Simulation summary

We ran r2SCAN+rVV10 on PPdRbS4 in I4/mcm, #140 and found that its energy offset between the first and second valence bands is 0.23 eV.

When SrPdP in P-6m2 is calculated with HSE06 (remark: doubtful: it includes the strain energy of another functional's geometry), the formation energy per atom is -1.10 eV atom⁻¹.

When K3AcPu2O9 in P3m1 is calculated with r2SCAN shifted to the HSE06 gap, the n⊥c (λ = 589 nm) is 2.20 and the refractive index nc at 589 nm is 2.21.

We ran r2SCAN+rVV10 on Ba2CuZn in P63/mmc, #194 and found that its cohesive energy per atom is 2.66 eV atom⁻¹ and its crystallographic density Dx is 4.54 g/cm³.